Computed values

Calculations on a dilute Sn impurity in L21 Co2MnAl with DFT (r2SCAN) (remark: it replaces Al; with a chemical potential of -1.0 eV for the replaced atom) yield a heat of solution from its element of 0.14 eV. Calculations on BaCu2GeSe4 in I222 with hybrid DFT (HSE06) yield a formation energy of -0.86 eV per atom. Calculations on a Hf3MnN(110) slab in Cmcm with DFT (r2SCAN) yield a work function of 3.31 eV. Calculations on Ag2Se3 in R-3m (no spin) with r²SCAN+rVV10 yield a density of 6.69 g/cm³, a cohesive energy of 2.94 eV/atom and a states at Fermi level of 0.574 per eV per atom.